When Ac₃ZrSb₃Te₂ (P6₃/mcm) is calculated with r²SCAN+rVV10, the unit cell volume is 573.5 Å³ and the number of atoms in the cell is 18.

When KRbSn₂S₂O (C2/m) is calculated with DFT-PBEsol, the unit cell volume is 424.7 Å³ and the number of atoms in the cell is 14.

When Ga₄AlP₃As₂ (Imm2) is calculated with MACE-MPA-0 (machine-learned potential), the cell volume (20 atoms) is 437.8 Å³.

We ran MACE-MPA-0 (machine-learned potential) on Na₃H₆AsO₇ (R3) and found that its volume of the unit cell (hexagonal axes, Z = 3) is 510.7 Å³.

We ran DFT (r2SCAN) on La₃InO₆ (Ia3̄) and found that its cell volume is 1362 Å³, its number of formula units Z is 8 and its volume per atom is 17.03 Å³.

We ran PET-MAD-S 1.6 (machine-learned potential) on Ge₃SiO₈ (C2) and found that its unit cell volume is 349.7 Å³ and its number of atoms in the cell is 24.

We ran DFT (LDA) on Ti6N (P-31m) and found that its unit-cell volume (Z = 1) is 101.7 Å³ and its volume per atom is 14.52 Å³.

We ran DFT (r2SCAN) on W₂FePd (P4/nmm) and found that its unit cell volume is 119.5 Å³ and its number of atoms in the cell is 8.

We ran hybrid DFT (HSE06) on Si₁₁C (P3m1) and found that its unit cell volume is 221.1 Å³ and its number of formula units Z is 1.

When rock-salt barium selenide (Fm3̄m) is calculated with PBE+D3(BJ), the cell volume is 286.6 Å³, the number of formula units Z is 4 and the volume per atom is 35.82 Å³.

We ran DFT-PBE on B2 AuLu (Pm3̄m) and found that its unit cell volume is 44.22 Å³, its number of formula units Z is 1 and its volume per atom is 22.11 Å³.

We ran DFT (r2SCAN) on GeSiAs₂ (Cm) and found that its unit cell volume (56 atoms) is 2348 Å³.

We ran AM05 on Sc₂Ga₃AlN₆ (Cm) and found that its volume of the unit cell (24 atoms) is 294.4 Å³.

When PbCNi₃ (Pm3̄m) is calculated with DFT (r2SCAN), the volume of the conventional unit cell (Z = 1) is 60.10 Å³.

We ran r²SCAN+rVV10 on Sr₅Pt₂CuAgSb₄Cl₂ (P2/m) and found that its cell volume V (30 atoms) is 811.2 Å³.

When Mg₄ZnCdSe₆ (C2/m) is calculated with vdW-DF2, the conventional cell volume is 569.1 Å³ and the number of formula units Z is 2.

We ran DFT (r2SCAN) on K8Ba4Y4Se11SI3Br (Pm) and found that its unit-cell volume (Z = 1) is 1080 Å³.

We ran CHGNet 0.3.0 (machine-learned potential) on Ni₃GeS₄O (P6̄m2) and found that its volume of the conventional unit cell (9 atoms) is 138.4 Å³.

We ran PET-OMat-S (machine-learned potential) on Y₃Sc₃Al₂N₈ (R3m) and found that its unit-cell volume (hexagonal axes) is 572.8 Å³ and its number of formula units Z is 3.

We ran DFT-PBEsol on Cu₆AlGe (P4/mmm) and found that its volume of the unit cell (Z = 1) is 96.55 Å³.

When C₆H₁₂CoN₈O₈ (P1̄) is calculated with r²SCAN+rVV10, the cell volume is 346.2 Å³ and the number of atoms in the cell is 35.

When hcp cobalt (P6₃/mmc) is calculated with EAM (force field), the unit-cell volume (2 atoms) is 22.28 Å³.

When CeCo₃B₂ (P6/mmm) is calculated with HSEsol, the conventional cell volume is 65.64 Å³, the number of atoms in the cell is 6 and the volume per atom is 10.94 Å³.

We ran DFT-PBEsol on InCu₂SiS₄ (I4̄2m) and found that its cell volume is 308.8 Å³ and its number of atoms in the cell is 16.